r²SCAN and r²SCAN+rVV10 gives K3OCl (space group Pnma) an electronic dielectric constant of 2.58, an ε_ionic of 6.07, a refractive index of 1.61, an optical birefringence of 0.003, a below-bandgap Fresnel reflectance of 0.054 and an electronic polarisability of 10.8 Å³ per formula unit. rVV10 gives a sheet of NiTe (space group R3m) (2 layers) a cleavage energy E_cl of 0.64 J/m2. r²SCAN+rVV10 gives Ba2Pd3AuSb4 (space group P-4m2) an absorption cross section per unit volume of a small sphere in water from 400 to 700 nm of 24 μm²/μm³ and an absorption cross section per unit volume of a small sphere in water from 700 to 1350 nm of 8.6 μm²/μm³. r2SCAN gives Sm2Ru3Sn5 intermetallic (space group I-43m) a 5d-projected electron count per Sm site in the occupied bands of 2.3, an occupied Sm 5d band center relative to the Fermi level of -2.40 eV, a 4d-projected electron count per Ru site in the occupied bands of 7.5, an occupied Ru 4d band center relative to the Fermi level of -1.81 eV, a 5s-projected electron count per Sn site in the occupied bands of 1.3 and an occupied Sn 5s band center relative to the Fermi level of -7.41 eV. r²SCAN+rVV10 predicts that AgInTeSe (space group I212121) has a cell volume per atom of 30.4 Å^3/atom. r2SCAN gives VMo2CrAl6Si2 (space group P1) a compression modulus of 128 GPa. r2SCAN gives Sr2LaAg6 intermetallic (space group P6/mmm) a 5d-projected electron count per La site in the occupied bands of 2.2, an occupied La 5d band center relative to the Fermi level of -2.09 eV, a 4f-projected electron count per La site in the occupied bands of 0.1, an occupied La 4f band center relative to the Fermi level of -1.89 eV, a 4d-projected electron count per Ag site in the occupied bands of 9.9 and an occupied Ag 4d band center relative to the Fermi level of -5.03 eV. r²SCAN+rVV10 with HSE06 band edges predicts that the interface between Ta(110) and baddeleyite-type HfO2(111) has an n-type barrier height of 1.51 eV. r2SCAN gives BaNiIr2 (space group R3m) a main component V_zz of the EFG tensor at Ba of -18.6 ×10²¹ V/m², a (V_xx − V_yy)/V_zz at the Ba site of 0.00, a Ba quadrupolar coupling constant C_Q (absolute value) of 106 MHz, a highest NQR transition frequency for Ba of 53.2 MHz, a main component V_zz of the EFG tensor at Ni of 3.30 ×10²¹ V/m² and a (V_xx − V_yy)/V_zz at the Ni site of 0.00. HSE06 gives the (100) surface of NaMg2InSe4 (space group I-42m) (12.5 Å film) a surface EA of 4.02 eV. r²SCAN+rVV10 gives TlI(010)/InSe(0001) [P-6m2] a work of interfacial separation of 0.267 J/m2, a shortest distance across the interface of 3.65 Å and an interfacial dipole shift of -0.0563 eV. r²SCAN+rVV10 gives a Ti(11-20) contact to single-layer MoSe2 (remark: the sheet didn't stay whole) a W_ad (unrelaxed) of 3.62 J/m2, an interlayer spacing at the contact of 1.96 Å, a work function Φ of the contact of 3.29 eV and a change in E_vac after adding the 2D layer of 1.42 eV. r²SCAN with HSE06 band edges gives CrSi deposited on 3C-SiC(110) (remark: this method failed its lab check) an n-type barrier height of 0.69 eV and a p-type barrier height of 1.53 eV. r²SCAN+rVV10 gives barium calcium arsenide (Ba3Ca2As4) (space group C2/m) a Ba 5d PDOS at E_F (states/eV/Ba atom) of 0.018, a Ca 3d PDOS at E_F (states/eV/Ca atom) of 0.008, an As 4s PDOS at E_F (states/eV/As atom) of 0.002 and an As 4p PDOS at E_F (states/eV/As atom) of 0.042. r2SCAN gives La3IrGa3Si2 (space group P-62m) a 4s-projected electron count per Ga site in the occupied bands of 1.1, an occupied Ga 4s band center relative to the Fermi level of -6.63 eV, a 4p-projected electron count per Ga site in the occupied bands of 2.0, an occupied Ga 4p band center relative to the Fermi level of -3.26 eV, a 3p-projected electron count per Si site in the occupied bands of 2.8 and an occupied Si 3p band center relative to the Fermi level of -2.24 eV. r2SCAN gives Nb14PtSn (space group Cmmm) a 4d-projected electron count per Nb site in the occupied bands of 4.2, an occupied Nb 4d band center relative to the Fermi level of -1.78 eV, a 5d-projected electron count per Pt site in the occupied bands of 8.8, an occupied Pt 5d band center relative to the Fermi level of -4.06 eV, a 5s-projected electron count per Sn site in the occupied bands of 1.2 and an occupied Sn 5s band center relative to the Fermi level of -8.46 eV. r2SCAN predicts that trigonal BaSi2 (space group P-3m1) has a Ba 5d PDOS at E_F (states/eV/Ba atom) of 0.32 and a Si 3p PDOS at E_F (states/eV/Si atom) of 0.18. r2SCAN gives strontium palladium gallium germanide (SrPdGa2Ge) (space group Imm2) an ε′(633 nm) of 5.4 and an imaginary part of the dielectric function at 633 nm of 22. PBEsol predicts that strontium lead hafnium oxide (SrPbHf2O6) (space group Imm2) has an electron band mass of 0.48 m_e. PET-OMat-S (machine-learned potential) predicts that MoSi2-type Ti2Pd (-4.5% biaxial strain in the (100) plane, other dimensions held) has a lowest Γ-point phonon frequency excluding acoustic modes (imaginary reported as negative) of 180.9 cm-1. r2SCAN gives TiPN3 (space group C2/c) an average Bader charge of Ti of 2.18 e, an average Bader charge of P of 3.57 e and an average Bader charge of N of -1.92 e. LDA gives Ag2Au intermetallic (space group I4/mmm) a DOS within ~0.2 eV of E_F of 0.271 states/eV per atom and a mean magnitude of the group velocity on the Fermi surface of 12.13 10⁵ m/s. r2SCAN predicts that SrIr6Ge3Si (space group P-6m2) has a CIE L* of 76, a CIE 1976 a* coordinate of -1, a CIELAB b* of 4 and a chroma C* of 4. PBEsol+DMFT at 600 K predicts that Ca3CoMnO6 (space group C2/c) has a spectral weight on magnetic ions normalised to the total at the poorer edge of the DMFT energy gap, assigned 0 if there is no gap or a broad band sets it of 30 %. rVV10 gives zirconium titanium sulfide (Zr3TiS8) (space group R-3m) (at 4 GPa) a lowest Γ-point phonon frequency excluding acoustic modes (imaginary reported as negative) of 43.53 cm-1. PBEsol predicts that titanium copper silicide (Ti4CuSi4) (space group C2/m) has a cell volume per atom of 14.3 Å^3/atom. MS0 predicts that calcium arsenide (CaAs3) (space group C2/m) has a DOS within ~0.2 eV of E_F of 0.051 states/eV per atom. r²SCAN + SOC gives LuIrSi (space group Pnma) (remark: The undoped crystal's own electrons and holes change the coefficient by 10 μV/K or more up to 10²¹ per cm³ at 300 K, up to 10²¹ at 600 K and up to 10²¹ at 900 K, and the second set's often at heavier doping and lower temperature too. Those values, of which some even have their sign reversed, hang on the overlap, and on giving electrons and holes the same relaxation time. HSE06 gives these bands no gap) a σ_c/τ (undoped, 300 K) of 110 ×10¹⁸ per Ω m s, a σ_c/τ (undoped, 600 K) of 110 ×10¹⁸ per Ω m s and a σ_c/τ (undoped, 900 K) of 110 ×10¹⁸ per Ω m s. r²SCAN+rVV10 gives rubidium magnesium chloride (space group P63/mmc) a main component V_zz of the EFG tensor at Mg of -0.095 ×10²¹ V/m², a (V_xx − V_yy)/V_zz at the Mg site of 0.00, a Mg quadrupolar coupling constant C_Q (absolute value) of 0.459 MHz and a highest NQR transition frequency for Mg of 0.138 MHz. HSE06 gives the complex formed by a missing Te atom and Ga replacing Cd (VTe–GaCd) in sphalerite-type cadmium telluride a trap level E_t − E_v (3+/1+) of 0.45 eV, a trap depth E_c − E_t (3+/1+) of 1.06 eV, a trap level E_t − E_v (1+/1−) of 1.41 eV and a trap depth E_c − E_t (1+/1−) of 0.10 eV. r²SCAN+U predicts that Sr8Co4Fe4O23 (space group Imm2) has a ⟨V_Bader⟩(Sr) of 15.1 Å3, a ⟨V_Bader⟩(Co) of 7.7 Å3, a ⟨V_Bader⟩(Fe) of 6.9 Å3 and a ⟨V_Bader⟩(O) of 12.0 Å3. r2SCAN predicts that Rb2Li2SiO4 (space group P-1) has a density of 3.60 g/cc, a ΔE vs. competing phases of -18 meV per atom and a cohesive energy E_c of 4.69 eV per atom.